{"compound": "SnCrZnSe4", "space_group": "Imma", "method": "r²SCAN", "zinc electric field gradient (V_zz) [×10²¹ V/m²]": 1.64, "η_Q(Zn)": 0.57, "unsigned quadrupole coupling constant (QCC) of Zn [MHz]": 4.85, "highest pure quadrupole resonance frequency of zinc [MHz]": 1.38, "chromium electric field gradient (V_zz) [×10²¹ V/m²]": -0.44, "η_Q(Cr)": 0.59}
{"compound": "ReMg3H7", "space_group": "P63/mmc", "method": "r²SCAN", "rhenium electric field gradient (V_zz) [×10²¹ V/m²]": 5.72, "η_Q(Re)": 0.00, "unsigned quadrupole coupling constant (QCC) of Re [MHz]": 268, "highest pure quadrupole resonance frequency of rhenium [MHz]": 80.5}
{"compound": "NaLi2Fe(CO3)(PO4)", "space_group": "P21", "method": "r²SCAN+U", "sodium electric field gradient (V_zz) [×10²¹ V/m²]": 1.12, "η_Q(Na)": 0.99, "unsigned quadrupole coupling constant (QCC) of Na [MHz]": 2.82, "highest pure quadrupole resonance frequency of sodium [MHz]": 1.63, "iron electric field gradient (V_zz) [×10²¹ V/m²]": 15.5, "η_Q(Fe)": 0.57}
{"compound": "SnRh6Ba2As", "space_group": "R-3", "method": "r²SCAN", "tin electric field gradient (V_zz) [×10²¹ V/m²]": -18.3, "η_Q(Sn)": 0.00, "arsenic electric field gradient (V_zz) [×10²¹ V/m²]": 5.20, "η_Q(As)": 0.00, "unsigned quadrupole coupling constant (QCC) of As [MHz]": 39.1, "highest pure quadrupole resonance frequency of arsenic [MHz]": 19.6}
{"compound": "CrFrP2S7", "space_group": "C2", "method": "r²SCAN+rVV10", "phosphorus electric field gradient (V_zz) [×10²¹ V/m²]": 3.05, "η_Q(P)": 0.29}
{"compound": "PdIrGe2", "space_group": "Pmn21", "method": "r²SCAN", "palladium electric field gradient (V_zz) [×10²¹ V/m²]": 5.43, "η_Q(Pd)": 0.64, "unsigned quadrupole coupling constant (QCC) of Pd [MHz]": 86.7, "highest pure quadrupole resonance frequency of palladium [MHz]": 24.3}
{"compound": "AlMgSi", "space_group": "Pnma", "method": "r²SCAN", "magnesium electric field gradient (V_zz) [×10²¹ V/m²]": -0.49, "η_Q(Mg)": 0.55, "unsigned quadrupole coupling constant (QCC) of Mg [MHz]": 2.37, "highest pure quadrupole resonance frequency of magnesium [MHz]": 0.675, "aluminum electric field gradient (V_zz) [×10²¹ V/m²]": 0.36, "η_Q(Al)": 0.38}
{"compound": "TiLaSbO6", "space_group": "P312", "method": "r²SCAN", "lanthanum electric field gradient (V_zz) [×10²¹ V/m²]": -6.26, "η_Q(La)": 0.00, "unsigned quadrupole coupling constant (QCC) of La [MHz]": 31.2, "highest pure quadrupole resonance frequency of lanthanum [MHz]": 6.68, "titanium electric field gradient (V_zz) [×10²¹ V/m²]": 1.18, "η_Q(Ti)": 0.00}
{"compound": "Cs2YCuI6", "space_group": "C2/m", "method": "r²SCAN+rVV10", "copper electric field gradient (V_zz) [×10²¹ V/m²]": -4.53, "η_Q(Cu)": 0.46, "unsigned quadrupole coupling constant (QCC) of Cu [MHz]": 24.1, "highest pure quadrupole resonance frequency of copper [MHz]": 12.5}
{"compound": "CaCuTiP3O12", "space_group": "R3c", "method": "r²SCAN", "calcium electric field gradient (V_zz) [×10²¹ V/m²]": -5.47, "η_Q(Ca)": 0.00, "unsigned quadrupole coupling constant (QCC) of Ca [MHz]": 5.39, "highest pure quadrupole resonance frequency of calcium [MHz]": 1.16, "copper electric field gradient (V_zz) [×10²¹ V/m²]": 0.95, "η_Q(Cu)": 0.00}
{"compound": "Pb3Se2O6I2", "space_group": "C2/c", "method": "r²SCAN", "selenium electric field gradient (V_zz) [×10²¹ V/m²]": -35.5, "η_Q(Se)": 0.20, "iodine electric field gradient (V_zz) [×10²¹ V/m²]": -12.6, "η_Q(I)": 0.73, "unsigned quadrupole coupling constant (QCC) of I [MHz]": 210, "highest pure quadrupole resonance frequency of iodine [MHz]": 58.2}
{"compound": "CaFe2O10As2", "space_group": "C2/m", "method": "r²SCAN+U", "calcium electric field gradient (V_zz) [×10²¹ V/m²]": -3.15, "η_Q(Ca)": 0.30, "unsigned quadrupole coupling constant (QCC) of Ca [MHz]": 3.11, "highest pure quadrupole resonance frequency of calcium [MHz]": 0.660, "iron electric field gradient (V_zz) [×10²¹ V/m²]": -7.01, "η_Q(Fe)": 0.76}
{"compound": "NbRbOBr2Cl2", "space_group": "C2", "method": "r²SCAN+rVV10", "bromine electric field gradient (V_zz) [×10²¹ V/m²]": 20.4, "η_Q(Br)": 0.36, "unsigned quadrupole coupling constant (QCC) of Br [MHz]": 152, "highest pure quadrupole resonance frequency of bromine [MHz]": 77.8, "chlorine electric field gradient (V_zz) [×10²¹ V/m²]": 8.27, "η_Q(Cl)": 0.49}
{"compound": "VTi2Ba3O9", "space_group": "C2/m", "method": "r²SCAN+U", "titanium electric field gradient (V_zz) [×10²¹ V/m²]": 3.82, "η_Q(Ti)": 0.04, "unsigned quadrupole coupling constant (QCC) of Ti [MHz]": 22.8, "highest pure quadrupole resonance frequency of titanium [MHz]": 4.88, "vanadium electric field gradient (V_zz) [×10²¹ V/m²]": -0.20, "η_Q(V)": 0.24}
{"compound": "LiK2AsS4", "space_group": "Fddd", "method": "r²SCAN+rVV10", "sulfur electric field gradient (V_zz) [×10²¹ V/m²]": 21.5, "η_Q(S)": 0.04, "unsigned quadrupole coupling constant (QCC) of S [MHz]": 36.0, "highest pure quadrupole resonance frequency of sulfur [MHz]": 18.0}
{"compound": "C19H13ClO", "space_group": "Pc", "method": "r²SCAN+rVV10", "oxygen electric field gradient (V_zz) [×10²¹ V/m²]": -17.2, "η_Q(O)": 0.10, "unsigned quadrupole coupling constant (QCC) of O [MHz]": 10.6, "highest pure quadrupole resonance frequency of oxygen [MHz]": 3.18, "chlorine electric field gradient (V_zz) [×10²¹ V/m²]": 34.0, "η_Q(Cl)": 0.13}
{"compound": "Hf2ZrCoCu2Al3", "space_group": "Amm2", "method": "r²SCAN", "hafnium electric field gradient (V_zz) [×10²¹ V/m²]": -13.2, "η_Q(Hf)": 0.19, "unsigned quadrupole coupling constant (QCC) of Hf [MHz]": 1075, "highest pure quadrupole resonance frequency of hafnium [MHz]": 230, "zirconium electric field gradient (V_zz) [×10²¹ V/m²]": -5.29, "η_Q(Zr)": 0.44}
{"compound": "Sc2NiIrGa4", "space_group": "Amm2", "method": "r²SCAN", "nickel electric field gradient (V_zz) [×10²¹ V/m²]": 2.57, "η_Q(Ni)": 0.25, "unsigned quadrupole coupling constant (QCC) of Ni [MHz]": 10.1, "highest pure quadrupole resonance frequency of nickel [MHz]": 5.08}
{"compound": "La6Sb2As3Se", "space_group": "C2/m", "method": "r²SCAN+rVV10", "antimony electric field gradient (V_zz) [×10²¹ V/m²]": 0.75, "η_Q(Sb)": 0.41, "unsigned quadrupole coupling constant (QCC) of Sb [MHz]": 9.91, "highest pure quadrupole resonance frequency of antimony [MHz]": 2.88, "selenium electric field gradient (V_zz) [×10²¹ V/m²]": -1.96, "η_Q(Se)": 0.01}
{"compound": "Ga7ZnAg3", "space_group": "C2/m", "method": "r²SCAN", "zinc electric field gradient (V_zz) [×10²¹ V/m²]": -3.67, "η_Q(Zn)": 0.56, "unsigned quadrupole coupling constant (QCC) of Zn [MHz]": 10.8, "highest pure quadrupole resonance frequency of zinc [MHz]": 3.08}
{"compound": "SnPd2BaP", "space_group": "P4/nmm", "method": "r²SCAN", "phosphorus electric field gradient (V_zz) [×10²¹ V/m²]": 0.68, "η_Q(P)": 0.00}
{"compound": "Cs2TlAcCl6", "space_group": "P21/c", "method": "r²SCAN+rVV10", "cesium electric field gradient (V_zz) [×10²¹ V/m²]": -2.78, "η_Q(Cs)": 0.33, "unsigned quadrupole coupling constant (QCC) of Cs [MHz]": 0.230, "highest pure quadrupole resonance frequency of cesium [MHz]": 0.049, "thallium electric field gradient (V_zz) [×10²¹ V/m²]": 3.49, "η_Q(Tl)": 0.39}
{"compound": "Ca2RuZnN", "space_group": "P4/mmm", "method": "r²SCAN", "calcium electric field gradient (V_zz) [×10²¹ V/m²]": -4.32, "η_Q(Ca)": 0.64, "unsigned quadrupole coupling constant (QCC) of Ca [MHz]": 4.26, "highest pure quadrupole resonance frequency of calcium [MHz]": 0.874, "ruthenium electric field gradient (V_zz) [×10²¹ V/m²]": -19.9, "η_Q(Ru)": 0.00}
{"compound": "AgCsSe", "space_group": "Cmcm", "method": "r²SCAN+rVV10", "cesium electric field gradient (V_zz) [×10²¹ V/m²]": 4.85, "η_Q(Cs)": 0.56, "unsigned quadrupole coupling constant (QCC) of Cs [MHz]": 0.403, "highest pure quadrupole resonance frequency of cesium [MHz]": 0.083, "silver electric field gradient (V_zz) [×10²¹ V/m²]": -19.8, "η_Q(Ag)": 0.18}
{"compound": "GaAu2Y3", "space_group": "P4/mmm", "method": "r²SCAN", "gallium electric field gradient (V_zz) [×10²¹ V/m²]": -1.82, "η_Q(Ga)": 0.00, "unsigned quadrupole coupling constant (QCC) of Ga [MHz]": 7.51, "highest pure quadrupole resonance frequency of gallium [MHz]": 3.75}
{"compound": "RhH2F6", "space_group": "C2/c", "method": "r²SCAN+rVV10", "rhodium electric field gradient (V_zz) [×10²¹ V/m²]": -16.1, "η_Q(Rh)": 0.09, "hydrogen electric field gradient (V_zz) [×10²¹ V/m²]": 4.00, "η_Q(H)": 0.01, "unsigned quadrupole coupling constant (QCC) of H [MHz]": 0.277, "highest pure quadrupole resonance frequency of hydrogen [MHz]": 0.208}
{"compound": "In3Pt4Y2Si", "space_group": "P-4m2", "method": "r²SCAN", "yttrium electric field gradient (V_zz) [×10²¹ V/m²]": 6.98, "η_Q(Y)": 0.19, "η_Q(Si)": 0.00}
{"compound": "ZnCuRh2", "space_group": "Cm", "method": "r²SCAN", "copper electric field gradient (V_zz) [×10²¹ V/m²]": 2.05, "η_Q(Cu)": 0.72, "unsigned quadrupole coupling constant (QCC) of Cu [MHz]": 10.9, "highest pure quadrupole resonance frequency of copper [MHz]": 5.91, "zinc electric field gradient (V_zz) [×10²¹ V/m²]": -3.06, "η_Q(Zn)": 0.35}
{"compound": "Ac3AsS5Cl2", "space_group": "Cc", "method": "r²SCAN+rVV10", "arsenic electric field gradient (V_zz) [×10²¹ V/m²]": -16.9, "η_Q(As)": 0.08, "unsigned quadrupole coupling constant (QCC) of As [MHz]": 127, "highest pure quadrupole resonance frequency of arsenic [MHz]": 63.6}
{"compound": "U2MnRb2Se6", "space_group": "C2/m", "method": "r²SCAN+rVV10", "rubidium electric field gradient (V_zz) [×10²¹ V/m²]": -5.24, "η_Q(Rb)": 0.03, "unsigned quadrupole coupling constant (QCC) of Rb [MHz]": 16.9, "highest pure quadrupole resonance frequency of rubidium [MHz]": 8.45, "manganese electric field gradient (V_zz) [×10²¹ V/m²]": 0.91, "η_Q(Mn)": 0.79}
{"compound": "V2CaTeO8", "space_group": "C2/m", "method": "r²SCAN", "calcium electric field gradient (V_zz) [×10²¹ V/m²]": 3.27, "η_Q(Ca)": 0.53, "unsigned quadrupole coupling constant (QCC) of Ca [MHz]": 3.23, "highest pure quadrupole resonance frequency of calcium [MHz]": 0.671, "vanadium electric field gradient (V_zz) [×10²¹ V/m²]": 1.73, "η_Q(V)": 0.33}
{"compound": "Ga3IrRu2Zr3", "space_group": "P-62m", "method": "r²SCAN", "zirconium electric field gradient (V_zz) [×10²¹ V/m²]": 1.96, "η_Q(Zr)": 0.03, "unsigned quadrupole coupling constant (QCC) of Zr [MHz]": 8.34, "highest pure quadrupole resonance frequency of zirconium [MHz]": 2.50, "ruthenium electric field gradient (V_zz) [×10²¹ V/m²]": 10.6, "η_Q(Ru)": 0.00}